DFT results

When InHfNbN4 (Ima2, No. 46) is calculated with r²SCAN, the cell volume (Z = 4) is 369.9 Å³ and the volume per atom is 13.21 Å³.
When Nb3S (Pm-3n, No. 223) is calculated with r²SCAN, the cell volume (Z = 2) is 128.8 Å³.
When Se (P2/c) is calculated with r2SCAN+rVV10, the cell volume (6 atoms) is 168.5 Å³.
We ran r²SCAN on NbRhAu (I4mm, No. 107) and found that its cell volume (6 atoms) is 98.33 Å³.